Computed values

crystal	symmetry	method	nearest neighbours (Ti–Nb) [Å]	nearest neighbours (Ti–Ti) [Å]	nearest neighbours (Ti–Zn) [Å]
Ti$_{6}$NbZn	P4/mmm	DFT-r2SCAN	2.86	2.86	2.86